First-principles data

[PET-MAD, harmonic, at constant volume, on a structure that the potential relaxed and DFT didn't] BaNiTe3 [#11]: harmonic phonon heat capacity at 298 K calculated with a machine-learned potential = 121.0 J/(mol K)
[PET-MAD, harmonic, at constant volume, on a structure that the potential relaxed and DFT didn't] Mg2SnPBr3 [#164]: harmonic phonon heat capacity at 298 K calculated with a machine-learned potential = 165.2 J/(mol K)
[a learned potential, harmonic, at constant volume, without any electrons' part, on a structure that the potential relaxed and DFT didn't] Ni3Ge2 [#62]: harmonic phonon heat capacity at 298 K calculated with a machine-learned potential = 116.0 J/(mol K)
[PET-MAD, harmonic, at constant volume, on a structure that the potential relaxed and DFT didn't] GeSbBr8 [#2]: harmonic phonon heat capacity at 298 K calculated with a machine-learned potential = 240 J/(mol K)
[a learned potential, harmonic, at constant volume, without any electrons' part, on a structure that the potential relaxed and DFT didn't] CoNiB2 [P21/m]: harmonic phonon heat capacity at 298 K calculated with a machine-learned potential = 72.4 J/(mol K)
[a learned potential, harmonic, at constant volume, without any electrons' part, on a structure that the potential relaxed and DFT didn't] Tl2HgS2 [Pnnm]: harmonic phonon heat capacity at 298 K calculated with a machine-learned potential = 119.0 J/(mol K)
[a learned potential, harmonic, at constant volume, without any electrons' part, on a structure that the potential relaxed and DFT didn't] Na2Pd5AuHg10 [Immm], element: Na: harmonic phonon heat capacity at 298 K calculated with a machine-learned potential = 439 J/(mol K)
[PET-OMat, harmonic, at constant volume, on a structure that the potential relaxed and DFT didn't] Cu3Zn2O5 [#5]: harmonic phonon heat capacity at 298 K calculated with a machine-learned potential = 205 J/(mol K)
[PET-MAD, harmonic, at constant volume, on a structure that the potential relaxed and DFT didn't] ScSnSbS5 [#11]: harmonic phonon heat capacity at 298 K calculated with a machine-learned potential = 184.0 J/(mol K)
[PET-MAD, harmonic, at constant volume, on a structure that the potential relaxed and DFT didn't] Ag4NiTe4 [#2]: harmonic phonon heat capacity at 298 K calculated with a machine-learned potential = 219.6 J/(mol K)
[PET-MAD, harmonic, at constant volume, on a structure that the potential relaxed and DFT didn't] LaO [Fm-3m]: harmonic phonon heat capacity at 298 K calculated with a machine-learned potential = 45.4 J/(mol K)
[PET-OMat, harmonic, at constant volume, on a structure that the potential relaxed and DFT didn't] BaCr2RuO6 [#12]: harmonic phonon heat capacity at 298 K calculated with a machine-learned potential = 197 J/(mol K)
[PET-MAD, harmonic, at constant volume, on a structure that the potential relaxed and DFT didn't] SrZn2AsP [Pnma]: harmonic phonon heat capacity at 298 K calculated with a machine-learned potential = 118.0 J/(mol K)
[a learned potential, harmonic, at constant volume, without any electrons' part, on a structure that the potential relaxed and DFT didn't] Y2MgAg3 [P-3m1], at: M: harmonic phonon heat capacity at 298 K calculated with a machine-learned potential = 145.2 J/(mol K)
[PET-OMat, harmonic, at constant volume, on a structure that the potential relaxed and DFT didn't] La2TbTiO6 [#26]: harmonic phonon heat capacity at 298 K calculated with a machine-learned potential = 212 J/(mol K)
[a learned potential, harmonic, at constant volume, without any electrons' part, on a structure that the potential relaxed and DFT didn't] Ti2V2C3 [#166]: harmonic phonon heat capacity at 298 K calculated with a machine-learned potential = 121.1 J/(mol K)
[PET-MAD, harmonic, at constant volume, on a structure that the potential relaxed and DFT didn't] GeSiN2S [#2]: harmonic phonon heat capacity at 298 K calculated with a machine-learned potential = 83.0 J/(mol K)
[PET-MAD, harmonic, at constant volume, on a structure that the potential relaxed and DFT didn't] RuPd3P5 [#7]: harmonic phonon heat capacity at 298 K calculated with a machine-learned potential = 197.1 J/(mol K)
[a learned potential, harmonic, at constant volume, on a structure that the potential relaxed and DFT didn't] K4(SeS)(CO3) [P3m1]: harmonic phonon heat capacity at 298 K calculated with a machine-learned potential = 202 J/(mol K)
[PET-MAD, harmonic, at constant volume, on a structure that the potential relaxed and DFT didn't] Al2Te2S [Cc]: harmonic phonon heat capacity at 298 K calculated with a machine-learned potential = 112.0 J/(mol K)
[PET-OMat, harmonic, at constant volume, on a structure that the potential relaxed and DFT didn't] CaPtOF2 [Pmm2]: harmonic phonon heat capacity at 298 K calculated with a machine-learned potential = 106.0 J/(mol K)
[a learned potential, harmonic, at constant volume, without any electrons' part, on a structure that the potential relaxed and DFT didn't] CrHf2Ge2TaN8 [#17]: harmonic phonon heat capacity at 298 K calculated with a machine-learned potential = 252 J/(mol K)
[a learned potential, harmonic, at constant volume, without any electrons' part, on a structure that the potential relaxed and DFT didn't] PrPt2 [#227]: harmonic phonon heat capacity at 298 K calculated with a machine-learned potential = 72.9 J/(mol K)
[PET-MAD, harmonic, at constant volume, on a structure that the potential relaxed and DFT didn't] Ca2LaGaS5 [#62]: harmonic phonon heat capacity at 298 K calculated with a machine-learned potential = 207.0 J/(mol K)
[PET-MAD, harmonic, at constant volume, on a structure that the potential relaxed and DFT didn't] Sr3Al5P [#59]: harmonic phonon heat capacity at 298 K calculated with a machine-learned potential = 207.9 J/(mol K)
[PET-MAD, harmonic, at constant volume, on a structure that the potential relaxed and DFT didn't] TiAlAs2 [#31]: harmonic phonon heat capacity at 298 K calculated with a machine-learned potential = 90.0 J/(mol K)
[a learned potential, harmonic, at constant volume, without any electrons' part, on a structure that the potential relaxed and DFT didn't] MgHfZr [#107]: harmonic phonon heat capacity at 298 K calculated with a machine-learned potential = 71.4 J/(mol K)
[a learned potential, harmonic, at constant volume, without any electrons' part, on a structure that the potential relaxed and DFT didn't] CrTiSbO6 [#113]: harmonic phonon heat capacity at 298 K calculated with a machine-learned potential = 158.4 J/(mol K)
[a learned potential, harmonic, at constant volume, without any electrons' part, on a structure that the potential relaxed and DFT didn't] AuAlS2 [#166]: harmonic phonon heat capacity at 298 K calculated with a machine-learned potential = 86.0 J/(mol K)
[a learned potential, harmonic, at constant volume, without any electrons' part, on a structure that the potential relaxed and DFT didn't] Sr7Mg16MnP16 [#8], element: Mn: harmonic phonon heat capacity at 298 K calculated with a machine-learned potential = 896 J/(mol K)
[PET-MAD, harmonic, at constant volume, on a structure that the potential relaxed and DFT didn't] VCuSi [#129]: harmonic phonon heat capacity at 298 K calculated with a machine-learned potential = 65.4 J/(mol K)
[a learned potential, harmonic, at constant volume, without any electrons' part, on a structure that the potential relaxed and DFT didn't] ordered Ba0.9375Ca0.0625HfO3 [#8], element: Ca: harmonic phonon heat capacity at 298 K calculated with a machine-learned potential = 103.0 J/(mol K)